formula; symmetry; functional; remark; result
cubic Cu (copper); Fm-3m; DFT (PBEsol); -; cell volume V (4 atoms) 44.92 Å³
rhombohedral Ba3RuMn2O9; R3m; PET-OMat-S (machine-learned potential); doubtful; "unit cell volume (hexagonal axes) 637.7 Å³; number of formula units Z 3"
monoclinic Na5VO4F2; P21; r2SCAN meta-GGA; -; "conventional cell volume 345.4 Å³; number of formula units Z 2; volume per atom 14.39 Å³"
cristobalite-type aluminum phosphate; I-4; DFT (PBEsol); -; "conventional cell volume 187.5 Å³; number of atoms in the cell 12"
BaCaZr2O6; Pmm2; rigid-ion Morse (force field); -; "volume of the unit cell 144.7 Å³; number of atoms in the cell 10"
tetragonal BaSrBe4P4; P4/mmm; r2SCAN meta-GGA; -; "volume of the conventional unit cell 174.6 Å³; number of formula units Z 1"
orthorhombic La2Pd3Ga2; Cmcm; r2SCAN meta-GGA; -; "unit cell volume 593.3 Å³; number of formula units Z 4; volume per atom 21.19 Å³"
trigonal RbYW2O8; P-3m1; HSE06 hybrid DFT; -; cell volume V (12 atoms) 247.0 Å³
monoclinic AlB3N3As; Pm; r2SCAN+rVV10; -; "volume of the unit cell 79.79 Å³; number of formula units Z 1"
tetragonal Ba4Zn6TlGaSn8; I-42m; r2SCAN meta-GGA; -; "unit cell volume 1064 Å³; number of atoms in the cell 40"
hexagonal La6CuAs2; P-62m; r2SCAN+rVV10; -; "volume of the unit cell 252.0 Å³; number of formula units Z 1"
Sc2Cl2IBr3; P1; HSE06+D3; -; "unit cell volume 260.9 Å³; number of formula units Z 1; volume per atom 32.61 Å³"